Calculated properties

1. orthorhombic Co5Al3 (space group Cmmm): DFT (PBEsol) unit cell volume (Z = 2) 177.3 Å³
2. trigonal KAlBiH (space group P3m1): DFT-LDA unit cell volume (4 atoms) 97.04 Å³
3. rhombohedral ordered Sn0.125Si0.875 (space group R3): CHGNet 0.3.0 (machine-learned potential) unit cell volume (hexagonal axes) 487.9 Å³, number of atoms in the cell 24, volume per atom 20.33 Å³
4. tetragonal Sc3AuAl2 (space group P4/mmm): r²SCAN+SOC unit cell volume (6 atoms) 115.7 Å³
5. hexagonal chromium gallium carbide (space group P6_3/mmc): revPBE+D3 unit cell volume (Z = 2) 85.92 Å³
6. Ta2O3F3 (space group Pmna): r2SCAN meta-GGA unit cell volume (Z = 2) 248.3 Å³, volume per atom 15.52 Å³
7. tetragonal Ag2Rh5 (space group I4/mmm): r²SCAN+rVV10 unit cell volume (Z = 2) 202.9 Å³
8. hexagonal Ba2AuN (space group P6_3/mmc): r²SCAN+rVV10 unit cell volume (8 atoms) 220.6 Å³, volume per atom 27.58 Å³
9. tetragonal BaSr3Cl4Br4 (space group I4mm): PET-OMAD-S (machine-learned potential) unit cell volume (24 atoms) 743.9 Å³
10. L21 Ru2MnGa: revPBE unit cell volume 217.9 Å³, number of atoms in the cell 16
11. rhombohedral MnSc2VO6 (space group R3): r2SCAN meta-GGA unit cell volume (hexagonal axes, Z = 3) 330.3 Å³
12. tetragonal Ga2Al3P5 (space group I-4m2): GFN1-xTB (tight binding) unit cell volume 436.4 Å³, number of formula units Z 2
13. α′-Ag3In (space group Pm-3m): HISS unit cell volume (Z = 1) 74.28 Å³, volume per atom 18.57 Å³
14. CdZn2S3 (space group Cmc21): r2SCAN meta-GGA unit cell volume (Z = 4) 511.4 Å³
15. rhombohedral potassium niobium oxide (space group R3m): r2SCAN meta-GGA unit cell volume (hexagonal axes, 15 atoms) 195.2 Å³, volume per atom 13.01 Å³
16. trigonal tribarium diantimonide (space group P-3m1): r2SCAN meta-GGA unit cell volume 224.7 Å³, number of atoms in the cell 5, volume per atom 44.94 Å³
17. trigonal CsCaWReO8 (space group P3m1): r2SCAN meta-GGA unit cell volume 259.9 Å³, number of formula units Z 1, volume per atom 21.66 Å³
18. (C4H4N2)(C4H4O4) (space group P-1): r²SCAN+rVV10 unit cell volume (Z = 1) 201.5 Å³
19. orthorhombic TaPt5 (space group Cmmm): r2SCAN meta-GGA unit cell volume (12 atoms) 186.6 Å³
20. monoclinic Ba3Sr3Ta2N6 (space group Pm): DFT (PBEsol) unit cell volume (14 atoms) 302.3 Å³
21. trigonal SnReS2Se2 (space group P3m1): r²SCAN+D3(BJ) unit cell volume 258.0 Å³, number of formula units Z 2
22. MgHgO2 (space group R-3m): r2SCAN meta-GGA unit cell volume (hexagonal axes) 160.3 Å³, number of formula units Z 3
23. cubic lead zirconium oxide: PET-OMat-S (machine-learned potential) unit cell volume (Z = 1) 73.39 Å³
24. orthorhombic Ba3Ca5Mg2NiPt (space group Imm2): r2SCAN meta-GGA unit cell volume 1660 Å³, number of formula units Z 4
25. monoclinic TiNbGe2Si2 (space group C2): SevenNet-l3i5 (machine-learned potential) unit cell volume 184.4 Å³, number of formula units Z 2
26. rhombohedral Nb3N2 (space group R-3c): HSE06 hybrid DFT unit cell volume (hexagonal axes) 366.0 Å³, number of atoms in the cell 30
27. GaAl3N4 (space group Amm2): PBEsol+D3(BJ) unit cell volume 168.3 Å³, number of formula units Z 2
28. rhombohedral zinc metasilicate (space group R3c): HSE06 hybrid DFT unit cell volume (hexagonal axes) 251.3 Å³, number of atoms in the cell 30, volume per atom 8.377 Å³
29. monoclinic Rb2ZrTe3 (space group P2_1/c): r2SCAN meta-GGA unit cell volume 956.6 Å³, number of atoms in the cell 24, volume per atom 39.86 Å³
30. monoclinic Lu2GeSiO7 (space group Cm): DFT (PBEsol) unit cell volume 287.3 Å³, number of atoms in the cell 22
31. LaMgAsO (space group P4/nmm): r2SCAN meta-GGA unit cell volume 163.5 Å³, number of atoms in the cell 8
32. rhombohedral Zn2Hg2SSe3 (space group R3m): DFT (PBEsol) unit cell volume (hexagonal axes) 590.9 Å³, number of formula units Z 3